{"compound": "Cu3Na2KSb2", "space_group": "R-3m, #166", "method": "r2SCAN", "net moment per formula unit [μB]": 0.00}
{"compound": "VBaO2H", "space_group": "P4/mmm, #123", "method": "HSE06", "remark": "other calculations of this phase find no net moment", "net moment per formula unit [μB]": 2.0}
{"compound": "LaV2Al20", "space_group": "Fd-3m", "method": "RPBE", "net moment per formula unit [μB]": 0.00}
{"compound": "diniobium carbide (Nb2C)", "space_group": "P-3m1, #164", "method": "rev-vdW-DF2", "net moment per formula unit [μB]": 0.00}
{"compound": "ZrCaCs2O4", "space_group": "P2/c, #13", "method": "r²SCAN+rVV10", "net moment per formula unit [μB]": 0.00}
{"compound": "Ru4CrV3", "space_group": "Im-3m, #229", "method": "r2SCAN", "net moment per formula unit [μB]": 4.51}
{"compound": "La4Ge3", "space_group": "I-43d, #220", "method": "HSE06", "net moment per formula unit [μB]": 0.00}
{"compound": "CoNiCu", "space_group": "P3m1", "method": "PBE", "remark": "other calculations of this phase find no net moment", "net moment per formula unit [μB]": 2.16}
{"compound": "InTcZr2", "space_group": "P4/mmm, #123", "method": "r2SCAN", "net moment per formula unit [μB]": 0.00}
{"compound": "SnHgMn2", "space_group": "P4/mmm, #123", "method": "r²SCAN+rVV10", "net moment per formula unit [μB]": 0.00}
{"compound": "RuW", "space_group": "Pm-3m, #221", "method": "SCAN", "remark": "another spin order may be lower", "net moment per formula unit [μB]": 0.86}
{"compound": "Sn4Co6Pd", "space_group": "P3m1, #156", "method": "GAM", "remark": "another spin order may be lower", "net moment per formula unit [μB]": 7.90}
{"compound": "CoPtMnGe", "space_group": "F-43m, #216", "method": "r²SCAN-L", "net moment per formula unit [μB]": 5.98}
{"compound": "Bi4Te2O9Br2", "space_group": "P4mm, #99", "method": "r²SCAN+rVV10", "net moment per formula unit [μB]": 0.00}
{"compound": "Nb3VO8", "space_group": "Cmmm", "method": "PBEsol", "remark": "other calculations of this phase find no net moment", "net moment per formula unit [μB]": 3.1}
{"compound": "Mg(HCO2)2", "space_group": "P2_1/c, #14", "method": "r2SCAN", "net moment per formula unit [μB]": 0.00}